| formula | space group | method | electronic density of states at the Fermi level N(E_F) [per eV per atom] |
|---|---|---|---|
| Sc4GaSnO | Cmcm, orthorhombic | DFT (r2SCAN) | 0.53 |
| NiCuAl2 | Fm-3m, cubic | DFT (r2SCAN) | 0.22 |
| SrIn2Sn3 | C2/c, monoclinic | DFT (r2SCAN) | 0.47 |
| La2Co3CuAs4 | P-4m2 | DFT (r2SCAN) | 0.33 |
| Sc2W4Zn3C3 | C2/c, monoclinic | DFT (r2SCAN) | 0.42 |
| Mn3Ga2Al | Cmmm | DFT (r2SCAN) | 0.34 |
| In5GaBi2 | Pbam, orthorhombic | r2SCAN+rVV10 | 0.47 |
| Hf2GeSi | Amm2 | DFT (r2SCAN) | 0.22 |
| Y2ZnGa5 | I4mm | DFT (r2SCAN) | 0.29 |
| ZrZn2Ga3 | Cmmm, orthorhombic | DFT (r2SCAN) | 0.23 |
| Sc2Pt3Cu3 | Pmmm, orthorhombic | DFT (r2SCAN) | 0.46 |
| CrMn2Ru3 | C2/c | DFT (r2SCAN) | 1.01 |